Cu$_{2}$PtMn (No. 139)
functional: PBEsol
unit cell volume (8 atoms): 102.4 Å³

SrPtAl (Pnma)
functional: r2SCAN
unit cell volume: 272.3 Å³
number of atoms in the cell: 12

SnPt$_{2}$HfCa (No. 119)
functional: r2SCAN+SOC
unit cell volume: 218.4 Å³
number of formula units Z: 2

Cu$_{9}$CeMg$_{2}$ (No. 194)
functional: MACE-MPA-0 (machine-learned potential)
unit cell volume: 360.4 Å³
number of atoms in the cell: 24

wurtzite CdTe
functional: PBE
unit cell volume: 145.0 Å³
number of atoms in the cell: 4

Y3InO (Pm-3m)
functional: r2SCAN
unit cell volume (5 atoms): 108.7 Å³

Sr2SnO3 (P21/c)
functional: r2SCAN
unit cell volume: 428.2 Å³
number of formula units Z: 4

ZnMg$_{2}$Sc (No. 139)
functional: r2SCAN
unit cell volume (16 atoms): 321.9 Å³
volume per atom: 20.12 Å³

CdAg$_{2}$GeS$_{4}$ (No. 82)
functional: r2SCAN
unit cell volume: 369.4 Å³
number of formula units Z: 2
volume per atom: 23.09 Å³

Ta4Mo (I4/m)
functional: r2SCAN
unit cell volume: 175.3 Å³
number of formula units Z: 2

Ni$_{3}$Ti$_{3}$Si$_{2}$Ge (No. 174)
functional: MACE-MPA-0 (machine-learned potential)
unit cell volume: 121.1 Å³
number of atoms in the cell: 9

Os$_{4}$Cu$_{3}$O$_{12}$ (No. 10)
functional: r2SCAN+U
unit cell volume (19 atoms): 202.0 Å³